Computed values

MnRu<sub>5</sub> intermetallic [P-62m, hexagonal]
functional: r2SCAN
partial DOS of Mn 3d states at E<sub>F</sub> per eV and Mn atom: 0.48
partial DOS of Ru 4d states at E<sub>F</sub> per eV and Ru atom: 0.66

copper scandium telluride (Cu<sub>2</sub>ScTe<sub>3</sub>) [P2<sub>1</sub>/m, monoclinic]
functional: r²SCAN+rVV10
partial DOS of Cu 3d states at E<sub>F</sub> per eV and Cu atom: 0.19
partial DOS of Sc 3d states at E<sub>F</sub> per eV and Sc atom: 0.22
partial DOS of Te 5s states at E<sub>F</sub> per eV and Te atom: 0.007
partial DOS of Te 5p states at E<sub>F</sub> per eV and Te atom: 0.45

calcium iron niobium oxide (Ca<sub>3</sub>FeNb<sub>2</sub>O<sub>9</sub>) [P-3m1, trigonal], at 12 GPa
functional: r2SCAN
calculated band gap: 0.00 eV

NiSr<sub>15</sub>Ge<sub>16</sub>O<sub>48</sub> [Imm2, orthorhombic]
functional: r²SCANh
calculated band gap: 2.11 eV

C₈H₆BrNS₂ [#4]
functional: r²SCAN+rVV10
distance to the convex hull: 262 meV per atom
E<sub>coh</sub>: 4.87 eV/atom
D<sub>calc</sub>: 1.98 g cm⁻³

Nb<sub>4</sub>VMn<sub>5</sub> intermetallic [P4/mmm, tetragonal]
functional: r2SCAN
average partial charge on niobium by Bader partitioning: 0.65 e
average partial charge on vanadium by Bader partitioning: 0.57 e
average partial charge on manganese by Bader partitioning: -0.63 e

Tb2OS2 [P21/c]
functional: r2SCAN
shear modulus: 46.8 GPa
Young's modulus E: 121 GPa
Poisson's ratio: 0.29
D<sub>calc</sub>: 6.77 g cm⁻³
bulk modulus −V(∂P/∂V): 97.2 GPa
universal elastic anisotropy index: 0.23

Ba3CrN3 [P63/m], j: 1.0, double counting: following, bands: r2scan, kelvin: 600
functional: r²SCAN+DMFT at 600 K with J = 1 eV
smaller of the magnetic-ion shares of the valence and conduction band edge states in DMFT, taken as 0 when no gap exists or a wide band sets it: 0.00 %